Calculated properties

| Compound | Space group | Case | Theory | Volume [Å³/atom] |
|---|---|---|---|---|
| Ta3WTi2C6 | P-3m1 | -1% uniaxial strain along [11-20] | GGA-PBEsol | 10.4 |
| CsK2RhCl6 | R-3 | P = 6 GPa | HSE | 25.0 |